formula, symmetry, theory, computed Eg [eV]
hexagonal Sc3Ga, P63/mmc, r2SCAN meta-GGA, 0.00